Simulation summary

Ag3PuBr8 (space group R-3m) / HSE06 / calculated energy band gap 0.00 eV
orthorhombic BaCu<sub>2</sub>Se<sub>2</sub>, Ba-site K (KBa) / HSE06 / (0/−) thermodynamic transition level above the valence band edge 0.03 eV / (0/−) thermodynamic transition level below the conduction band edge 1.66 eV
SrGe<sub>3</sub>Si (space group I4mm, #107) / HSE06 / ΔE<sub>f</sub> -0.11 eV atom⁻¹
La<sub>2</sub>AuGaSe<sub>5</sub> (space group Cmc2<sub>1</sub>, #36) / r²SCAN+rVV10 / spontaneous polarisation 20.4 μC cm⁻² / barrier height for polarisation switching, upper bound 39.3 meV atom⁻¹ / upper bound to the double-well depth of the polar distortion 39.3 meV atom⁻¹ / upper bound on the ideal switching field 17.6 MV/cm / energy difference ΔE (non-polar reference minus polar structure) 39.3 meV atom⁻¹
BaZrN<sub>2</sub> (space group I-42d, #122) / r2SCAN / electron effective mass m<sub>n</sub>* (density of states) 4.8 m0 / N<sub>c</sub> at room temperature 2.6e+20 per cm³ / energy of the next conduction band above the lowest one 0.05 eV / hole effective mass m<sub>p</sub>* 0.99 m0 / density of states effective mass of holes 1.6 m0 / valence-band effective DOS at room temperature 5e+19 per cm³
amorphous Ge72Si15Bi13 oxide / r²SCAN+rVV10 (remark: a learned potential made the glass; the cells have voids; this method failed its lab check; its conductivities tend to be low) / 600 K thermal conductivity by the Allen-Feldman (AF) method 0.553 W/mK
SrAl<sub>2</sub>SiS<sub>6</sub> (space group C2/c, #15) / r²SCAN+rVV10 / shortest Si–S distance 2.12 Å / shortest Al–S distance 2.22 Å / shortest Sr–S distance 2.96 Å
La<sub>4</sub>Cu<sub>3</sub>Ge (space group Pmm2, #25) / r2SCAN / volume per atom 25.7 Å3/atom
ScPtGaGe (space group C2/m, #12) / r2SCAN / density of states at the Fermi energy 0.40 per eV per atom
RbCr<sub>3</sub>S<sub>3</sub> (space group P6<sub>3</sub>/m, #176) / r2SCAN / effective mass of electrons 1.30 m0
SnGe<sub>2</sub>SiO<sub>8</sub> (space group P2/m, #10) / MACE-MPA-0 (machine-learned potential) / volume per atom 10.0 Å3/atom
(1 0 0) CaPtSn surface (space group Pnma, #62), outermost layer Ca, subsurface Sn / r2SCAN / electron work function 2.71 eV